First-principles data

Q: What does r2SCAN give for O4Ti3 (I4/mmm)?
A: The cell volume (Z = 2) is 138.7 Å³.

Task: estimate the MACE-MPA-0 (machine-learned potential) result for VMn2Al (Pm-3m).
Answer: unit-cell volume 197.2 Å³, number of atoms in the cell 16 and volume per atom 12.32 Å³

Q: What does r²SCAN+rVV10 give for PtS3Si (C2/m)?
A: The unit cell volume (20 atoms) is 417.7 Å³.

Task: estimate the PET-OMAD-S (machine-learned potential) result for Li4S4Ti (I-42m).
Answer: unit cell volume 359.0 Å³, number of atoms in the cell 18 and volume per atom 19.94 Å³

Q: What does r2SCAN give for Al2IrMn2PtRh2 (I-4)?
A: The volume of the conventional unit cell (32 atoms) is 442.6 Å³.

Q: What does MACE-MPA-0 (machine-learned potential) give for Cd4Cr2Rh3Ru3 (Pmmm)?
A: The cell volume is 188.8 Å³ and the number of atoms in the cell is 12.

Q: What does HISS give for Li7Ni (Fm-3m)?
A: The unit cell volume is 534.0 Å³ and the number of formula units Z is 4.

Q: What does r2SCAN give for Ir4ScZnZr2 (R-3m)?
A: The cell volume V (hexagonal axes) is 397.0 Å³, the number of atoms in the cell is 24 and the volume per atom is 16.54 Å³.